Crystal, Symmetry, Theory, Remark, Result
trigonal Ge8SiC7, "P3m1, trigonal", GFN1-xTB (tight binding), doubtful: it relaxed to a cell whose proportions differ from the given one's by over 8%, unit cell volume 228.2 Å³; number of atoms in the cell 16
MnFeO3, P-1, r2SCAN+U, -, unit cell volume (Z = 2) 102.1 Å³
cubic ordered Si0.5Sn0.5, "Pm-3m, cubic", PET-MAD-S 1.6 (machine-learned potential), -, unit cell volume 41.61 Å³; number of atoms in the cell 2
tetragonal AlIrO4, "I41md, tetragonal", vdW-DF-cx, -, unit cell volume (24 atoms) 236.4 Å³; volume per atom 9.848 Å³
TiSiGe, Pm, PET-OMat-S (machine-learned potential), -, unit cell volume 92.18 Å³; number of formula units Z 2; volume per atom 15.36 Å³
Na2CdSiSe4, I-42m, PBEsol, -, unit cell volume (16 atoms) 442.9 Å³; volume per atom 27.68 Å³
hexagonal La2O2S, -, PBEsol, -, unit cell volume (Z = 1) 96.32 Å³
orthorhombic TiZn2O4, "Imma, orthorhombic", r2SCAN, -, unit cell volume (28 atoms) 302.0 Å³
monoclinic VO2F, "Cc, monoclinic", r2SCAN, -, unit cell volume (Z = 4) 194.2 Å³
rhombohedral Ge2Si3C5, "R3m, rhombohedral", PBEsol, -, unit cell volume (hexagonal axes) 341.2 Å³; number of formula units Z 3; volume per atom 11.37 Å³
tetragonal Pt9MnHf2, "P4/mmm, tetragonal", SevenNet-l3i5 (machine-learned potential), -, unit cell volume 194.4 Å³; number of formula units Z 1
Ga8SeS7, Cm, rev-vdW-DF2, -, unit cell volume 711.1 Å³; number of formula units Z 2